DFT results

barium bismuth oxide Ba$_2$BiO$_4$ (No. 1), (10-1)-oriented surface, terminated by half a plane of BiO$_2$, with Ba beneath | r2SCAN | work function: 3.12 eV